Calculated properties

Cu3Sn [I4/mmm] / DFT-r2SCAN / density: 9.175 g/cm³ / mean distance to the nearest neighbour: 2.698 Å / lattice constant a: 3.847 Å / lattice constant c: 7.568 Å / mean distance from the Sn site to its 8 nearest neighbours: 2.698 Å; vs measured: Cu3Sn (phase not stated): density = 8.9 g/cm³ (298 K)
Sr₈Ir₂In [No. 12] / DFT-r2SCAN (remark: elastically unstable) / density: 4.98 g/cm³
amorphous Zn75In16Al9 oxide / r2SCAN+rVV10 (remark: a learned potential made the glass) / density: 5.582 g/cm³ / Young's modulus: 94.736 GPa / mean coordination of the cations: 4.359 / mean bond length: 2.000 Å / formation energy: -1.755 eV/atom
TlBa2BiAsF5 [P3m1] / rev-vdW-DF2 / density: 5.96 g/cm³ / energy above competing phases: 81 meV/atom
ordered Ca₀.₅Ba₀.₅Se [No. 166] / DFT-r2SCAN / density: 4.460 g/cm³ / mean distance to the nearest neighbour: 3.097 Å / lattice constant a: 4.444 Å / lattice constant c: 21.90 Å / mean distance from the Ba site to its 6 nearest neighbours: 3.262 Å
Sr₂CoSbO₆ [No. 14] / r2SCAN+U / density: 6.06 g/cm³
K₄U₃Se₉ [No. 150] / r2SCAN+rVV10 / density: 5.18 g/cm³ / energy above competing phases: 50 meV/atom / cohesive energy: 4.34 eV/atom
GeTc₂O₆ [No. 162] / DFT-r2SCAN / density: 6.80 g/cm³ / energy above competing phases: 56 meV/atom / cohesive energy: 5.38 eV/atom
glassy S-As-Ge (12 at.% As and 8 at.% Ge, balance S) / r2SCAN+rVV10 (remark: a learned potential made the glass) / density: 2.499 g/cm³ / Young's modulus: 10.972 GPa / mean coordination: 2.280 / mean bond length: 2.181 Å / formation energy: -0.050 eV/atom
barium diselenide (BaSe₂) [No. 15] / r2SCAN+rVV10 / density: 4.94 g/cm³ / energy above competing phases: 17 meV/atom / cohesive energy: 4.17 eV/atom; vs measured: BaSe2 (ThC2 type, C2/c): density = 4.94 g/cm³ (X-ray diffraction)
YCuAl [No. 189] / DFT-r2SCAN / density: 5.22 g/cm³ / energy above competing phases: -49 meV/atom / cohesive energy: 4.36 eV/atom / states at Fermi level: 0.60 per eV per atom
CaTi₂SnO₆ [No. 38] / DFT-r2SCAN / density: 4.54 g/cm³ / energy above competing phases: 39 meV/atom / cohesive energy: 6.14 eV/atom
Mg₅Pt₁₀Si₁₆ [No. 216] / DFT-r2SCAN / density: 8.36 g/cm³ / energy above competing phases: -4 meV/atom / cohesive energy: 5.14 eV/atom / states at Fermi level: 0.17 per eV per atom
Be₂B₂O₅ [No. 5] / DFT-r2SCAN / density: 3.12 g/cm³ / energy above competing phases: 64 meV/atom / cohesive energy: 6.50 eV/atom
melt-quenched amorphous Fe-B-W (22 at.% B and 5 at.% W, balance Fe) / DFT-r2SCAN (remark: a learned potential made the glass) / density: 8.174 g/cm³ / mean coordination: 12.115 / mean bond length: 2.478 Å / formation energy: 0.056 eV/atom
TiIrF5 [P-1] / r2SCAN+U+rVV10 / density: 6.39 g/cm³ / energy above competing phases: 85 meV/atom / states at Fermi level: 0.23 per eV per atom
CuAlTeSe [No. 17] / r2SCAN+rVV10 / density: 5.12 g/cm³ / energy above competing phases: 35 meV/atom / cohesive energy: 3.79 eV/atom
glassy Te-Ge-In (38 at.% Ge and 12 at.% In, balance Te) / r2SCAN+rVV10 (remark: a learned potential made the glass) / density: 5.64 g/cm³
glassy hafnium zirconium aluminum oxide (Hf₀.₅₂Zr₀.₃₇Al₀.₁₁O₁.₉₄₅) / r2SCAN+rVV10 (remark: a learned potential made the glass) / density: 7.499 g/cm³ / Young's modulus: 137.650 GPa / mean coordination of the cations: 6.292 / mean bond length: 2.093 Å / formation energy: -3.646 eV/atom
SrTa₂F₁₁ [No. 72] / DFT-r2SCAN / density: 5.09 g/cm³
Cr₂SnO₄ [No. 166] / r2SCAN+U / density: 4.54 g/cm³ / energy above competing phases: 185 meV/atom
melt-quenched amorphous Co-B (16 at.% B, balance Co) / DFT-r2SCAN (remark: a learned potential made the glass) / density: 8.49 g/cm³
Hf3PdNiCuAl3 [P-6] / DFT-r2SCAN / density: 9.583 g/cm³ / mean distance to the nearest neighbour: 2.583 Å / lattice constant a: 6.589 Å / lattice constant c: 3.895 Å / mean distance from Hf to its 11 nearest neighbours: 2.917 Å
BiGa₂Te₂ [No. 160] / HSE06+D3 / density: 6.68 g/cm³ / energy above competing phases: 42 meV/atom
VFe [No. 74] / DFT-PBEsol / density: 7.741 g/cm³ / mean distance to the nearest neighbour: 2.440 Å / lattice constant a: 2.877 Å / lattice constant b: 3.952 Å / lattice constant c: 8.058 Å / mean distance from the V site to its 12 nearest neighbours: 2.580 Å
Cu4SnTe4 [P63mc] / r2SCAN+rVV10 / density: 6.42 g/cm³ / energy above competing phases: 58 meV/atom / cohesive energy: 3.41 eV/atom / states at Fermi level: 0.22 per eV per atom
Mg₂Hf₃Ta₂N₈H₂ [No. 166] / DFT-r2SCAN / density: 9.88 g/cm³ / energy above competing phases: 84 meV/atom / cohesive energy: 6.14 eV/atom
Cr₂FeN [No. 63] / DFT-r2SCAN / density: 6.68 g/cm³
Li₂Fe₂Os₂O₉ [No. 165] / DFT-r2SCAN / density: 7.16 g/cm³ / cohesive energy: 5.17 eV/atom
CrO(PO₄) [No. 85] / r2SCAN+rVV10 / density: 3.55 g/cm³ / energy above competing phases: -18 meV/atom / cohesive energy: 5.22 eV/atom
HfTi2N2 [Immm] / DFT-r2SCAN / density: 8.16 g/cm³ / energy above competing phases: -17 meV/atom / cohesive energy: 6.74 eV/atom / states at Fermi level: 0.40 per eV per atom
glassy hafnium titanium aluminum scandium oxide (Hf₀.₄₉Ti₀.₂₆Al₀.₁₈Sc₀.₀₇O₁.₈₇₅) / r2SCAN+rVV10 (remark: a learned potential made the glass) / density: 6.869 g/cm³ / Young's modulus: 151.602 GPa / mean coordination of the cations: 5.942 / mean bond length: 2.019 Å / formation energy: -3.542 eV/atom